crystal & space group & theory & result \\
\hline
Ga$_{5}$In$_{2}$AlAs$_{8}$ & Cm, no. 8 & PBE & unit-cell volume 803.8 Å³; number of formula units Z 2 \\
B1 AgCl & - & LDA & unit-cell volume (8 atoms) 153.1 Å³ \\
Zn$_{2}$CuSrF$_{8}$ & Cmmm, no. 65 & r2SCAN & unit-cell volume 320.6 Å³; number of atoms in the cell 24 \\
Ge$_{5}$C$_{7}$ & P3m1, no. 156 & PBE & unit-cell volume (Z = 1) 141.8 Å³ \\
cubic antiperovskite Sr$_{3}$GeO & Pm$\bar{3}$m, no. 221 & r2SCAN & unit-cell volume (Z = 1) 128.4 Å³; volume per atom 25.67 Å³ \\
SnV$_{2}$GeH$_{2}$ & Pmm2, no. 25 & PET-OMat-S (machine-learned potential) & unit-cell volume 70.18 Å³; number of formula units Z 1; volume per atom 11.70 Å³ \\
Sr$_{2}$Ba$_{3}$Ge$_{3}$ & P1, no. 1 & r2SCAN & unit-cell volume 576.2 Å³; number of formula units Z 2 \\
InNi$_{6}$Mg$_{5}$ & Cmmm, no. 65 & r2SCAN & unit-cell volume 335.0 Å³; number of formula units Z 2 \\